DFT results

orthorhombic Ca$_{3}$S$_{5}$O [No. 44] by r2SCAN meta-GGA => unit cell volume (18 atoms) 405.4 Å³
monoclinic ZnSnSbP [No. 9] by GGA-PBEsol => unit cell volume 419.9 Å³, number of atoms in the cell 16, volume per atom 26.25 Å³
hexagonal Fe$_{3}$Ga$_{2}$Ge [No. 191] by r2SCAN meta-GGA => unit cell volume 88.08 Å³, number of formula units Z 1
tetragonal In [No. 139] by r2SCAN+D4 => unit cell volume (2 atoms) 51.70 Å³
tetragonal Sr$_{3}$SnTi$_{2}$O$_{9}$ [No. 123] by MACE-MPA-0 (machine-learned potential) => unit cell volume (15 atoms) 191.8 Å³
monoclinic Tl$_{2}$Hg$_{2}$RhO$_{6}$ [No. 12] by r2SCAN meta-GGA => unit cell volume 356.4 Å³, number of formula units Z 2, volume per atom 16.20 Å³
4H hexagonal Ag by r2SCAN meta-GGA => unit cell volume 69.38 Å³, number of atoms in the cell 4, volume per atom 17.34 Å³
orthorhombic Co$_{2}$SiO$_{4}$ [No. 62] by optB86b-vdW => unit cell volume (Z = 4) 287.3 Å³
LaRhGe [I41md] by r2SCAN meta-GGA => unit cell volume 271.7 Å³, number of formula units Z 4
Ag2S [Pn-3m] by SevenNet-l3i5+D3(BJ) (machine-learned potential) => unit cell volume (Z = 2) 154.8 Å³
trigonal ScHf$_{3}$N$_{2}$ [No. 164] by revTPSS => unit cell volume 185.4 Å³, number of formula units Z 2
Ga2Sb2Se3Te3 [Imm2] by PET-MAD-S 1.6 (machine-learned potential) (remark: doubtful: it relaxed to a cell whose proportions differ from the given one's by over 8%) => unit cell volume 540.8 Å³, number of formula units Z 2
tetragonal AgCuCdSnSe$_{4}$ [No. 82] by MACE-MPA-0 (machine-learned potential) => unit cell volume (Z = 2) 435.5 Å³
rhombohedral Y$_{2}$GeC [No. 166] by HSE06 hybrid DFT => unit cell volume (hexagonal axes) 248.9 Å³, number of atoms in the cell 12, volume per atom 20.75 Å³
tetragonal MnIrPt$_{2}$ [No. 123] by PET-OMat-S (machine-learned potential) (remark: not the ground state) => unit cell volume 58.98 Å³, number of atoms in the cell 4
Sr4Mn2TlO9 [Fmm2] by PBE+U => unit cell volume (64 atoms) 898.6 Å³
triclinic LaSm$_{2}$Th$_{4}$N$_{7}$ [No. 1] by r2SCAN meta-GGA => unit cell volume (14 atoms) 239.7 Å³
hexagonal Lu [No. 194] by WC => unit cell volume 55.07 Å³, number of atoms in the cell 2
trigonal Pt$_{2}$Au [No. 164] by r2SCAN+SOC => unit cell volume 47.77 Å³, number of atoms in the cell 3
monoclinic W$_{6}$MoN$_{7}$ [No. 8] by SevenNet-l3i5 (machine-learned potential) => unit cell volume 291.5 Å³, number of atoms in the cell 28
tetragonal BaCdO$_{2}$ [No. 123] by r2SCAN meta-GGA => unit cell volume (4 atoms) 69.82 Å³
rhombohedral BaCdS$_{2}$O$_{8}$ [No. 148] by r2SCAN meta-GGA => unit cell volume (hexagonal axes, Z = 3) 486.7 Å³
tetragonal CsK$_{2}$OCl [No. 127] by SCAN0 => unit cell volume 293.1 Å³, number of formula units Z 2
rhombohedral GaScN$_{2}$ [No. 160] by CHGNet 0.3.0 (machine-learned potential) => unit cell volume (hexagonal axes) 158.5 Å³, number of formula units Z 3, volume per atom 13.21 Å³